Simulation summary

MgTeCl6 (#12)
functional: r2SCAN shifted to the HSE06 gap + spin-orbit coupling
n∞: 2.14
electronic part of the relative permittivity (εel): 4.60
real refractive index (589 nm): 2.28
birefringence in the long-wavelength limit: 0.096
optical anisotropy Δn (589 nm): 0.105
V-number: 10

KNaPdH4 (I-4m2)
functional: r2SCAN shifted to the HSE06 gap
n∞: 1.77
electronic part of the relative permittivity (εel): 3.15
real refractive index (589 nm): 1.84
birefringence in the long-wavelength limit: 0.044
optical anisotropy Δn (589 nm): 0.024
V-number: 15

Cs2Cd2Po2S (#12)
functional: r2SCAN+rVV10 shifted to the HSE06 gap
n∞: 2.48
electronic part of the relative permittivity (εel): 6.15
real refractive index (589 nm): 2.92
birefringence in the long-wavelength limit: 0.167
optical anisotropy Δn (589 nm): 0.339
lowest photon energy with direct absorption coefficient α_dir ≥ 1 μm⁻¹: 1.90 eV

Li2CuScO4 (#119)
functional: r2SCAN shifted to the HSE06 gap
n∞: 3.14
electronic part of the relative permittivity (εel): 9.86
real refractive index (589 nm): 5.65
birefringence in the long-wavelength limit: 1.211
optical anisotropy Δn (589 nm): 4.214
lowest photon energy with direct absorption coefficient α_dir ≥ 1 μm⁻¹: 1.85 eV

CsRb2CrH6 (#225)
functional: r2SCAN shifted to the HSE06 gap
n∞: 1.71
electronic part of the relative permittivity (εel): 2.91
real refractive index (589 nm): 1.74
V-number: 29
lowest photon energy with direct absorption coefficient α_dir ≥ 1 μm⁻¹: 4.64 eV
calculated absorption onset relative to the band gap: 0.25 eV

La2NpPuN6 (#14)
functional: r2SCAN shifted to the HSE06 gap
n∞: 2.96
electronic part of the relative permittivity (εel): 8.77
real refractive index (589 nm): 3.37
birefringence in the long-wavelength limit: 0.200
optical anisotropy Δn (589 nm): 0.247
lowest photon energy with direct absorption coefficient α_dir ≥ 1 μm⁻¹: 2.15 eV

Fr2MnSe2 (#72)
functional: r2SCAN+rVV10 shifted to the HSE06 gap
n∞: 2.11
electronic part of the relative permittivity (εel): 4.44
real refractive index (589 nm): 2.22
birefringence in the long-wavelength limit: 0.103
optical anisotropy Δn (589 nm): 0.131
V-number: 11

CsCaI2Br (#123)
functional: r2SCAN+rVV10 shifted to the HSE06 gap
n∞: 1.81
electronic part of the relative permittivity (εel): 3.27
real refractive index (589 nm): 1.85
birefringence in the long-wavelength limit: 0.026
optical anisotropy Δn (589 nm): 0.031
V-number: 28